Computed values

Within r2SCAN+rVV10, CsTlAgBr3 (P21/m) is found to have a nearest-neighbour bond length d(Ag–Br) of 2.65 angstrom, a nearest-neighbour bond length d(Tl–Br) of 3.19 angstrom and a nearest-neighbour bond length d(Cs–Br) of 3.47 angstrom.
Co(N2H5)2(SO4)2 (#2) was studied in r2SCAN+U+rVV10, where its nearest-neighbour bond length d(N–H) equals 1.02 angstrom, its nearest-neighbour bond length d(S–O) equals 1.48 angstrom and its nearest-neighbour bond length d(Co–O) equals 2.09 angstrom.